DFT results

* SrTiV2O8 [C2/c, no. 15]: r2SCAN with spin–orbit coupling valence-band spin splitting 0.00 meV, valence-band spin-splitting strength α_v 0.00 eV Å, CB spin splitting 0.00 meV, spin-splitting coefficient α for conduction electrons 0.00 eV Å
* KAuO2 [Cmcm]: r2SCAN with spin–orbit coupling valence-band spin splitting 0.00 meV, valence-band spin-splitting strength α_v 0.00 eV Å, CB spin splitting 0.00 meV, spin-splitting coefficient α for conduction electrons 0.00 eV Å
* apatite-type Sr5V3O12Cl: r2SCAN with spin–orbit coupling valence-band spin splitting 0.00 meV, valence-band spin-splitting strength α_v 0.00 eV Å, CB spin splitting 0.00 meV, spin-splitting coefficient α for conduction electrons 0.00 eV Å
* pyrophyllite dehydroxylate (Al2Si4O11): r2SCAN with spin–orbit coupling valence-band spin splitting 0.00 meV, valence-band spin-splitting strength α_v 0.00 eV Å, CB spin splitting 0.00 meV, spin-splitting coefficient α for conduction electrons 0.00 eV Å
* C13H15N2O5PS [P-1, no. 2]: r2SCAN with spin–orbit coupling valence-band spin splitting 0.00 meV, valence-band spin-splitting strength α_v 0.00 eV Å, CB spin splitting 0.00 meV, spin-splitting coefficient α for conduction electrons 0.00 eV Å
* SrB2C2 [I4/mcm, no. 140]: r2SCAN with spin–orbit coupling valence-band spin splitting 0.00 meV, valence-band spin-splitting strength α_v 0.00 eV Å, CB spin splitting 0.00 meV, spin-splitting coefficient α for conduction electrons 0.00 eV Å
* Y3ONS2 [C2/m, no. 12]: r2SCAN with spin–orbit coupling valence-band spin splitting 0.00 meV, valence-band spin-splitting strength α_v 0.00 eV Å, CB spin splitting 0.00 meV, spin-splitting coefficient α for conduction electrons 0.00 eV Å
* K2Na(CO3)(HCO3)·2H2O [Pnma]: r2SCAN with spin–orbit coupling valence-band spin splitting 0.00 meV, valence-band spin-splitting strength α_v 0.00 eV Å, CB spin splitting 0.00 meV, spin-splitting coefficient α for conduction electrons 0.00 eV Å
* Mg2VNi3Sb3 [Cc, no. 9]: r2SCAN with spin–orbit coupling valence-band spin splitting 0.00 meV, valence-band spin-splitting strength α_v 0.09 eV Å, CB spin splitting 0.00 meV
* C10H13Cl2N3O4 [P-1]: r2SCAN with spin–orbit coupling valence-band spin splitting 0.00 meV, valence-band spin-splitting strength α_v 0.00 eV Å, CB spin splitting 0.00 meV, spin-splitting coefficient α for conduction electrons 0.00 eV Å
* Sr2SnS4 [Cmmm, no. 65]: r2SCAN with spin–orbit coupling valence-band spin splitting 0.00 meV, valence-band spin-splitting strength α_v 0.00 eV Å, CB spin splitting 0.00 meV, spin-splitting coefficient α for conduction electrons 0.00 eV Å
* C11H15N3O6 [P-1, no. 2]: r2SCAN with spin–orbit coupling valence-band spin splitting 0.00 meV, valence-band spin-splitting strength α_v 0.00 eV Å, CB spin splitting 0.00 meV, spin-splitting coefficient α for conduction electrons 0.00 eV Å
* Ba2CaS2I2 [I4/mmm, no. 139]: r2SCAN with spin–orbit coupling valence-band spin splitting 0.00 meV, valence-band spin-splitting strength α_v 0.00 eV Å, CB spin splitting 0.00 meV, spin-splitting coefficient α for conduction electrons 0.00 eV Å
* Ca2RhTaO6 [P21/c]: r2SCAN with spin–orbit coupling valence-band spin splitting 0.00 meV, valence-band spin-splitting strength α_v 0.00 eV Å, CB spin splitting 0.00 meV, spin-splitting coefficient α for conduction electrons 0.00 eV Å
* BaPd2SnS4 [C2, no. 5]: r2SCAN with spin–orbit coupling valence-band spin splitting 18 meV, valence-band spin-splitting strength α_v 0.21 eV Å, CB spin splitting 47 meV
* SrCa2I6 [C2/m]: r2SCAN with spin–orbit coupling valence-band spin splitting 0.00 meV, valence-band spin-splitting strength α_v 0.00 eV Å, CB spin splitting 0.00 meV, spin-splitting coefficient α for conduction electrons 0.00 eV Å
* La2MoO4(SeO3)2 [P-1, no. 2]: r2SCAN with spin–orbit coupling valence-band spin splitting 0.00 meV, valence-band spin-splitting strength α_v 0.00 eV Å, CB spin splitting 0.00 meV, spin-splitting coefficient α for conduction electrons 0.00 eV Å
* Na6MoBr12 [R-3]: r2SCAN with spin–orbit coupling valence-band spin splitting 0.00 meV, valence-band spin-splitting strength α_v 0.00 eV Å, Δ_SO (conduction band) 0.17 eV, CB spin splitting 0.00 meV, spin-splitting coefficient α for conduction electrons 0.00 eV Å
* ZrO2 [Pnma, no. 62]: r2SCAN with spin–orbit coupling valence-band spin splitting 0.00 meV, valence-band spin-splitting strength α_v 0.00 eV Å, CB spin splitting 0.00 meV, spin-splitting coefficient α for conduction electrons 0.00 eV Å
* Ba2PbB2S6 [C2/m]: r2SCAN with spin–orbit coupling valence-band spin splitting 0.00 meV, valence-band spin-splitting strength α_v 0.00 eV Å, CB spin splitting 0.00 meV, spin-splitting coefficient α for conduction electrons 0.00 eV Å
* C12H14N4O2 [P21/c]: r2SCAN with spin–orbit coupling valence-band spin splitting 0.00 meV, valence-band spin-splitting strength α_v 0.00 eV Å, CB spin splitting 0.00 meV, spin-splitting coefficient α for conduction electrons 0.00 eV Å
* LaIBrF [R3m]: r2SCAN with spin–orbit coupling valence-band spin splitting 0.00 meV, CB spin splitting 11 meV, spin-splitting coefficient α for conduction electrons 0.13 eV Å
* K2LaNpO6 [Fm-3m, no. 225]: r2SCAN with spin–orbit coupling valence-band spin splitting 0.00 meV, valence-band spin-splitting strength α_v 0.00 eV Å, CB spin splitting 0.00 meV, spin-splitting coefficient α for conduction electrons 0.00 eV Å
* C5H9N9O2S [P-1, no. 2]: r2SCAN with spin–orbit coupling valence-band spin splitting 0.00 meV, valence-band spin-splitting strength α_v 0.00 eV Å, CB spin splitting 0.00 meV, spin-splitting coefficient α for conduction electrons 0.00 eV Å